## KTl2TaO4 [No. 8]
SevenNet-l3i5 (machine-learned potential) results
lowest zone-centre optic mode frequency (negative when imaginary): 28.32 cm-1